compound & symmetry & system & theory & remark & result \\
\hline
BaSiN2 & Cmce & N vacancy, site 8f at 0 0.1 0.42 & hybrid DFT (HSE06) & - & charge-state transition level (+3/+2) referenced to the VBM 0.26 eV; charge-state transition level (+3/+2) under the CBM 3.86 eV; charge-state transition level (+2/+1) referenced to the VBM 0.55 eV; charge-state transition level (+2/+1) under the CBM 3.57 eV; charge-state transition level (+1/0) referenced to the VBM 3.02 eV; charge-state transition level (+1/0) under the CBM 1.10 eV \\
AlCu₂GaS₂Se₂ & C2, #5 & Mg_Cu, at (0, 0, 0), Wyckoff 2a & r2SCAN with HSE06 band edges & further charges may be stable & charge-state transition level (+1/-1) referenced to the VBM 2.10 eV; charge-state transition level (+1/-1) under the CBM 0.07 eV \\
CaAl2Si2-type As₂BaCd₂ & - & Hᵢ & DD-RSH-CAM & - & charge-state transition level (+1/-1) referenced to the VBM 0.65 eV; charge-state transition level (+1/-1) under the CBM 0.38 eV \\
chalcopyrite cadmium germanium diphosphide & I4̄2d, #122 & C_P & hybrid DFT (HSE06) & - & charge-state transition level (0/-1) referenced to the VBM 0.02 eV; charge-state transition level (0/-1) under the CBM 1.65 eV \\